Calculated properties

cobalt nickel beryllium silicide CoNi2Be2Si2 (R-3m) by r2SCAN meta-GGA => unit cell volume (hexagonal axes) 217.6 Å³, number of atoms in the cell 21
La(OH)2I (P21/m) by r2SCAN meta-GGA => unit cell volume 189.8 Å³, number of formula units Z 2, volume per atom 15.82 Å³
Sr4N2FI (R-3m) by HSE06 hybrid DFT => unit cell volume (hexagonal axes) 549.0 Å³, number of formula units Z 3
terbium gallium fluoride TbGaF4 (Cm) by r2SCAN meta-GGA => unit cell volume (12 atoms) 202.1 Å³, volume per atom 16.84 Å³
Ru-Pt-Al compound RuPtAl4 (R-3m) by PET-OMAD-S (machine-learned potential) => unit cell volume (hexagonal axes) 302.2 Å³, number of atoms in the cell 18
Na4In4AsP3 (P1) by DFT (PBEsol) => unit cell volume 302.7 Å³, number of atoms in the cell 12
Sb2Te3 (R-3c) by r2SCAN-L => unit cell volume (hexagonal axes, Z = 6) 1100 Å³
Nb4CN3 (Pmm2) by mBEEF => unit cell volume 86.57 Å³, number of atoms in the cell 8
BaNiSe2 (R-3m) by SevenNet-l3i5 (machine-learned potential) => unit cell volume (hexagonal axes, Z = 3) 295.1 Å³
In5GaN5As (Cm) by r2SCAN meta-GGA => unit cell volume (Z = 2) 397.5 Å³
lanthanum gallium antimonide LaGa2Sb (P4/mmm) by r2SCAN+SOC => unit cell volume 96.73 Å³, number of atoms in the cell 4, volume per atom 24.18 Å³
In2PAs (P-4m2) by GFN1-xTB (tight binding) => unit cell volume 109.0 Å³, number of formula units Z 1
Fe-Co-Ir compound FeCoIr3 (R3m) by r2SCAN meta-GGA => unit cell volume (hexagonal axes) 199.3 Å³, number of formula units Z 3, volume per atom 13.29 Å³
Ba-Ag-Ni-Al compound BaAgNiAl5 (Imm2) by r2SCAN meta-GGA => unit cell volume (Z = 2) 311.0 Å³
InGa3P3As (P3m1) by DFT-LDA => unit cell volume 174.7 Å³, number of formula units Z 1
Pt (Fm-3m) by rev-vdW-DF2 => unit cell volume 62.12 Å³, number of atoms in the cell 4